DFT results

monoclinic USc2Li2Se6 [C2/m, #12]; DFT-r2SCAN; Vzz(Li) 0.012 ×10²¹ V/m²; EFG asymmetry (Li) 0.20; magnitude of e²qQ/h at the Li site 0.012 MHz; highest ν_NQR(Li) 0.006 MHz; Vzz(Sc) 0.65 ×10²¹ V/m²; EFG asymmetry (Sc) 0.06